Computed values

formula & symmetry & theory & remark & result \\
\hline
NbFe2Al & #123 & r2SCAN meta-GGA & - & cell volume (4 atoms) 51.36 Å³ \\
Au2AgIn & #119 & DFT (PBEsol) & - & volume of the unit cell (8 atoms) 142.6 Å³ \\
HfNb2WC4 & Cm & vdW-DF-cx & - & volume of the unit cell (16 atoms) 178.7 Å³; volume per atom 11.17 Å³ \\
Li7BiO6 & #146 & DFT (PBEsol) & - & volume of the unit cell (hexagonal axes) 412.9 Å³; number of formula units Z 3 \\
ScYAl2O6 & #146 & DFT (PBE) & - & unit cell volume (hexagonal axes) 325.8 Å³; number of atoms in the cell 30 \\
1T-nickel ditelluride & - & AM05 & - & unit cell volume 66.94 Å³; number of formula units Z 1; volume per atom 22.31 Å³ \\
Li2Sr & #194 & r2SCAN meta-GGA & - & unit-cell volume (12 atoms) 394.9 Å³ \\
KCuTe2 & #129 & r2SCAN meta-GGA & - & cell volume V 236.8 Å³; number of atoms in the cell 8 \\
Ti4Nb3Al & #229 & r2SCAN meta-GGA & - & unit cell volume 277.1 Å³; number of formula units Z 2; volume per atom 17.32 Å³ \\
lithium fluoride & #225 & PET-OMAD-S (machine-learned potential) & - & volume of the unit cell 64.12 Å³; number of formula units Z 4 \\
V2MoRu & #225 & MACE-MPA-0 (machine-learned potential) & - & volume of the conventional unit cell 225.2 Å³; number of formula units Z 4; volume per atom 14.07 Å³ \\
TiNbO4 & #119 & TM & - & unit cell volume 148.5 Å³; number of atoms in the cell 12 \\
α-vanadium pentoxide & - & r2SCAN meta-GGA & - & cell volume 177.9 Å³; number of atoms in the cell 14; volume per atom 12.71 Å³ \\
Al2SnTe & #122 & r2SCAN meta-GGA & - & cell volume V (Z = 4) 484.6 Å³ \\
Ce4IrRuFe2Si4 & #121 & SevenNet-l3i5 (machine-learned potential) & - & unit cell volume (Z = 2) 460.3 Å³; volume per atom 19.18 Å³ \\
Ca3WO6 & P21/c & r2SCAN meta-GGA & - & conventional cell volume 256.8 Å³; number of formula units Z 2 \\
Mn5Si & #65 & DFT (PBEsol) & - & unit cell volume (12 atoms) 127.1 Å³ \\
Sc3HfCd4 & P4/mmm & HSE06 hybrid DFT & - & unit-cell volume 174.2 Å³; number of formula units Z 1; volume per atom 21.78 Å³ \\
Ag4Bi & Ccce & MACE-MPA-0 (machine-learned potential) & - & cell volume (Z = 4) 442.9 Å³ \\
K3Mg3Mn2Zn7P9 & #156 & r2SCAN meta-GGA & - & unit cell volume (24 atoms) 497.3 Å³ \\
K2CsI2Br & Immm & PET-OMat-S (machine-learned potential) & - & conventional cell volume 574.1 Å³; number of formula units Z 2; volume per atom 47.84 Å³ \\
InGa4PBi4 & #160 & WC & - & unit cell volume (hexagonal axes, 30 atoms) 933.8 Å³ \\
Ta4C3Si & #194 & PET-MAD-S 1.6 (machine-learned potential) & - & cell volume 197.0 Å³; number of atoms in the cell 16 \\
Rb2K4V2O7 & #7 & PBE+U & - & unit-cell volume 604.8 Å³; number of formula units Z 2 \\
BeFeF4 & #63 & r2SCAN+U & - & unit-cell volume (Z = 4) 276.2 Å³ \\
RbKAg2Te2 & #164 & PET-MAD-S 1.6 (machine-learned potential) & - & unit cell volume 198.0 Å³; number of formula units Z 1 \\
Ti4VN5 & #87 & r2SCAN meta-GGA & - & conventional cell volume (20 atoms) 188.2 Å³; volume per atom 9.410 Å³ \\
Ru3Sn7 & #229 & PET-MAD (a learned potential that was trained on r2SCAN), at its own relaxed structure and not DFT's & - & volume of the unit cell 824.4 Å³; number of atoms in the cell 40; volume per atom 20.61 Å³ \\
Li4MgAl & #156 & r2SCAN+rVV10 & - & unit-cell volume (6 atoms) 110.6 Å³ \\
FePtNi2N & #123 & DFT-LDA & not the ground state & unit-cell volume (Z = 1) 52.24 Å³; volume per atom 10.45 Å³ \\
Cd2TeSe & #115 & bond-order (force field) & - & unit cell volume 122.5 Å³; number of atoms in the cell 4; volume per atom 30.63 Å³ \\
HfPtNiSi2 & #119 & GAM & - & cell volume V (Z = 2) 141.0 Å³ \\